DFT results

compound & space group & functional & remark & result \\
\hline
In3Te2 & P-3m1 & r2SCAN+rVV10 & - & unit cell volume (Z = 4) 610.4 Å³ \\
PrMgSn & I4/mmm & r²SCAN & - & unit cell volume 334.7 Å³; number of formula units Z 4; volume per atom 27.89 Å³ \\
AlPt & R-3m & PBEsol & - & unit cell volume (hexagonal axes, 6 atoms) 88.04 Å³ \\
NiLi4N2 & Immm & HSE06 & not the ground state & unit cell volume (Z = 2) 173.6 Å³ \\
WBaS4 & I4_1/amd & HSE06 & - & unit cell volume (Z = 4) 784.5 Å³; volume per atom 32.69 Å³ \\
Ni2CaP2 & I4/mmm & PBEsol & - & unit cell volume 138.4 Å³; number of formula units Z 2 \\
Pt5Mo & P4/mmm & PET-OMat-S (machine-learned potential) & - & unit cell volume (Z = 1) 93.19 Å³ \\
BaSiH2 & Pnma & r²SCAN & - & unit cell volume (16 atoms) 292.6 Å³ \\